First-principles data

Crystal; Symmetry; Functional; Unscreened plasma frequency [eV]; Root-mean-square Fermi velocity [×10⁵ m/s]; Interconnect figure of merit ρλ [×10⁻¹⁶ Ω m²]; ħω_p,min [eV]; Largest principal plasma frequency [eV]; ρ × λ (best axis) [×10⁻¹⁶ Ω m²]
La2Pd4CuGe3; P-4m2; r2SCAN; 4.21; 4.97; 14.9; 3.46; 4.53; 13.0